| crystal | space group | case | method | energy relative to the I41md phase [meV per atom] |
|---|---|---|---|---|
| HfPtO4 | Cmmm | started as Cmmm | RPA@r2SCAN | -18.09 |